First-principles data

According to PBEsol, CaMgNi3O8 (Cm, #8) has a mixing energy relative to Ca2Ni3O8 and Mg2Ni3O8 in the C2/m structure of 17.79 meV per atom.